Computed values

KS8 (I-4m2)
functional: r2SCAN
unit-cell volume: 532.1 Å³
number of formula units Z: 2
volume per atom: 29.56 Å³

YAlSi (P-6m2)
functional: r2SCAN
unit-cell volume (3 atoms): 60.24 Å³

Eu3SbBr3 (Pm-3m)
functional: r²SCAN+rVV10
conventional cell volume: 245.1 Å³
number of formula units Z: 1

CsNaZn2P2 (P-3m1)
functional: r2SCAN
unit-cell volume (6 atoms): 143.0 Å³

FeRhPdSn (I-4m2)
functional: r2SCAN
volume of the unit cell: 121.5 Å³
number of atoms in the cell: 8

In3Sb3SeTe8 (Cm)
functional: PBE+D3
conventional cell volume: 949.2 Å³
number of formula units Z: 2
volume per atom: 31.64 Å³

ordered BaCuP0.5Sb0.25As0.25 (Imm2)
functional: PBEsol
cell volume (24 atoms): 589.1 Å³
volume per atom: 24.55 Å³

K2Ru4As3P (Amm2)
functional: N12
unit cell volume: 415.2 Å³
number of formula units Z: 2

Zr2Nb2Pd (I4/mmm)
functional: PET-OMAD-S (machine-learned potential)
cell volume V: 185.1 Å³
number of formula units Z: 2

Ca3PtCrO6 (C2/c)
functional: PBE+U
unit cell volume: 565.4 Å³
number of formula units Z: 4

WAs2 (C2/m)
functional: PBE
conventional cell volume (12 atoms): 207.6 Å³

KAg7Al8O16 (P-6m2)
functional: HSE06
conventional cell volume (Z = 1): 359.4 Å³